According to rev-vdW-DF2, rhombohedral Pb3GeTe4 (R-3m, #166) has a total spin moment of 0.00 μB per formula unit. At the r²SCAN level, tetragonal KNaH2 (P4/mmm, #123) shows a magnetic moment of 0.00 μB per formula unit. According to r²SCAN+rVV10, C12H12N8NiO (P-1) has a net moment per formula unit of 1.00 μB. According to GGA-PBEsol, Cu2NiI4 (I-42m) has a net magnetisation of 0.00 μB per formula unit. At the r²SCAN level, tetragonal Cu8Ge (I4/mmm, #139) shows a net moment per formula unit of 0.00 μB. At the r²SCAN+U level, trigonal Sr3Ca3Mn5TiO18 (P3, #143) shows a net magnetisation of 0.00 μB per formula unit. At the HSE level, NaSbO2 (C2/c) shows a magnetic moment of 0.00 μB/formula unit. According to r²SCAN, trigonal HfTi2C3 (P-3m1, #164) has a net moment of 0.00 μB/formula unit. At the r²SCAN level, monoclinic Al2CN (Pm, #6) (remark: the magnetic order is undecided) shows a net magnetic moment of 0.62 μB/formula unit. At the r²SCAN level, orthorhombic Ba12MgZn5 (Immm, #71) shows a net moment per formula unit of 1.12 μB. According to HSEsol, HfCo4Ge3 (I4/mmm) (remark: doubtful: it relaxed to a cell whose proportions differ from the given one's by over 8%; another spin order may be lower) has a total magnetic moment of 3.87 μB/formula unit. At the r²SCAN+D3(BJ) level, monoclinic Hf3VS4Se4 (Pm, #6) (remark: another spin order may be lower) shows a total magnetic moment per formula unit of 1.10 μB. According to r²SCAN, La4MgZn2 (R-3m) has a net moment of 0.39 μB/formula unit. According to rVV10, cubic Laves phase LaRh2 has a magnetic moment of 0.00 μB per formula unit. According to r²SCAN, KTaO3 (Fd-3m) has a total magnetic moment of 0.00 μB per formula unit. According to r²SCAN, V4Al (I4/mmm) has a total spin moment of 0.00 μB per formula unit.